DFT results

With r²SCAN, for one domain at 0 K, we obtain for sodium zinc fluoride (NaZnF3) (R3c) an abs(d33) of 10.3 pC/N.